Calculated properties

Q: What does r2SCAN give for CuMg4La (P-62m)?
A: The bulk modulus B is 46 GPa.

Task: estimate the r2SCAN+rVV10 result for Bi4P6Se18 (P-1).
Answer: bulk modulus B 24 GPa

Task: estimate the r2SCAN result for TbSO5H (P2_1/c).
Answer: bulk modulus B 71 GPa

Task: estimate the r2SCAN result for RhBiAs (P21/c).
Answer: bulk modulus B 115 GPa

Q: What does r2SCAN give for CuY3SiSe7 (P6_3)?
A: The bulk modulus B is 60 GPa.

Task: estimate the r2SCAN result for NbMnCoAl (F-43m).
Answer: bulk modulus B 217 GPa

Task: estimate the EAM (force field) result for Ni5CoFe (Imm2).
Answer: bulk modulus B 170 GPa

Q: What does r2SCAN give for InMg4Ba (Cmcm)?
A: The bulk modulus B is 30 GPa.

Q: What does r2SCAN give for Zn3NiSr4 (Pmm2)?
A: The bulk modulus B is 27 GPa.

Q: What does r2SCAN give for Cu5Pd7La (Imm2)?
A: The bulk modulus B is 151 GPa.

Task: estimate the r2SCAN0 result for distorted-rutile NbO2 (I4_1/a).
Answer: bulk modulus B 257 GPa
In experiments on it, the bulk modulus is 235.8 GPa (tetragonal, 298 K, adiabatic, Hill average from single-crystal constants, ultrasonic pulse).

Q: What does r2SCAN give for PtMgY (P-62m)?
A: The bulk modulus B is 91 GPa.